ScAu2Zn [Fm-3m] by PBEsol => conventional cell volume 271.7 Å³, number of formula units Z 4, volume per atom 16.98 Å³
PdAuTl2 [P-3m1] by r²SCAN => volume of the unit cell 92.44 Å³, number of atoms in the cell 4
Co2Pt3Ni [C2/m] by PBEsol => volume of the conventional unit cell (12 atoms) 156.5 Å³
orthorhombic Ba4ZrSnO8 [Cmmm] by rigid-ion Morse (force field) => unit cell volume (Z = 2) 467.2 Å³
triclinic sodium orthoplumbate (Na4PbO4) [P-1] by r²SCAN => volume of the unit cell 278.1 Å³, number of atoms in the cell 18
orthorhombic Zr2IrCo [Cmcm] by PBEsol => conventional cell volume (Z = 4) 271.9 Å³
rock-salt germanium selenide by SCAN => conventional cell volume 175.8 Å³, number of formula units Z 4
tetragonal HfZr2TiO8 [P-4m2] by PBEsol+U => unit cell volume (12 atoms) 128.7 Å³
CdI2-type germanium diiodide by r²SCAN => unit-cell volume 113.1 Å³, number of formula units Z 1
La3Mg4Y [P4/mmm] by PBEsol => volume of the conventional unit cell 231.8 Å³, number of atoms in the cell 8
monoclinic Y3CS [C2/m] by PBEsol => unit-cell volume 433.6 Å³, number of formula units Z 4
orthorhombic La3PdPt3Ga4 [Imm2] by PBEsol => cell volume 455.5 Å³, number of formula units Z 2
orthorhombic ThRu2B2 [Fddd] by r²SCAN => unit cell volume (Z = 8) 594.4 Å³
tetragonal SrAg2Al2 [P4/nmm] by PBEsol => volume of the conventional unit cell 213.9 Å³, number of formula units Z 2
tetragonal PbZn3O4 [P-4m2] by PBEsol => cell volume V (8 atoms) 109.7 Å³, volume per atom 13.71 Å³
EuPtAl [Pnma] by r²SCAN => cell volume V (Z = 4) 250.7 Å³
Al3Te4 [Fd-3m] by MACE-MPA-0 (machine-learned potential) => conventional cell volume (Z = 8) 1584 Å³
LaZnAl3 [I-4m2] by LDA => unit-cell volume (10 atoms) 196.8 Å³
tetragonal LaMg6Al2 [P4/mmm] by revTPSS => unit cell volume 209.0 Å³, number of formula units Z 1
triclinic PdTeICl [P-1] by r2SCAN+rVV10 => cell volume V (8 atoms) 219.0 Å³
body-centered cubic nickel by PBE => cell volume 21.98 Å³, number of atoms in the cell 2
cubic Ba2ZrTiO6 [Fm-3m] by PBEsol => cell volume 542.1 Å³, number of formula units Z 4
cubic NbRuFe4 [F-43m] by r²SCAN => volume of the unit cell (24 atoms) 316.2 Å³
rhombohedral CdBe3STe3 [R3m] by B1WC => unit cell volume (hexagonal axes, Z = 3) 540.4 Å³